Q: What does DFT-LDA give for Y₄H₁₁F in Cm (remark: doubtful: it includes the strain energy of another functional's geometry)?
A: The formation enthalpy is -1.08 eV per atom.

Task: estimate the r2SCAN meta-GGA result for Y₄MgGa₁₂ in Im3̄m.
Answer: bulk modulus B_0 75 GPa

Q: What does DFT (PBEsol) give for B19 MoRh (+2.4% uniaxial strain along [010], other dimensions held)?
A: The nearest-neighbor distance averaged over all atoms is 2.698 angstrom, the shortest center-to-vertex distance in the Rh coordination polyhedron is 2.698 angstrom and the d_max from Rh to its first coordination shell is 2.786 angstrom.

Task: estimate the r2SCAN meta-GGA result for Alᵢ diffusion in cuprite dicopper oxide (q = +1) (remark: The r2SCAN search in the smaller supercell gave a path whose top lies 0.6 eV above this path's highest saddle in that same cell; r2SCAN's barrier changed by +0.35 eV from the smaller supercell to the larger, so it may not be converged in the cell's size; In r2SCAN a form with the displaced host atom further from the guest, or the host further rearranged, lies up to 0.2 eV below the lowest compact form).
Answer: 3D migration barrier 0.63 eV